Formula & Space group & Method & Result \\
\hline
TiMoN2 & Pmm2 & PET-MAD-S 1.6 (machine-learned potential) & unit-cell volume (4 atoms) 39.29 Å³ \\
Ta₂ScK₂O₈ & P4/mmm & DFT-PBE & unit cell volume 210.7 Å³; number of atoms in the cell 13 \\
In₂Pd₉Sb & P4/mmm & DFT-r2SCAN & conventional cell volume 192.6 Å³; number of atoms in the cell 12; volume per atom 16.05 Å³ \\
La₂Zn₂GeSn & P6̄m2 & DFT-PBEsol & volume of the conventional unit cell 143.3 Å³; number of formula units Z 1 \\
AuCu3-type ScIn3 & Pm-3m & vdW-DF-C09 & conventional cell volume 89.36 Å³; number of formula units Z 1 \\
Sn₂Ni₂TaY & R3m & DFT-PBEsol & conventional cell volume (hexagonal axes) 341.3 Å³; number of atoms in the cell 18 \\
wurtzite CdS & - & DFT-PBEsol & volume of the unit cell (Z = 2) 98.82 Å³ \\
Cu6Hf2TaAs6 & P-31m & PET-OMAD-S (machine-learned potential) & cell volume 245.1 Å³; number of formula units Z 1 \\
LiKGeF₆ & R3 & HSEsol & cell volume V (hexagonal axes, Z = 3) 394.5 Å³ \\
ZnHgSe2 & P3m1 & SevenNet-l3i5 (machine-learned potential) & unit cell volume 217.7 Å³; number of formula units Z 2 \\
Cu₂BaTe₂ & I4/mmm & DFT-PBEsol & unit cell volume (Z = 2) 246.6 Å³ \\
Cu₂GeSTe₂ & P3m1 & PET-MAD-S 1.6 (machine-learned potential) & cell volume 119.6 Å³; number of atoms in the cell 6 \\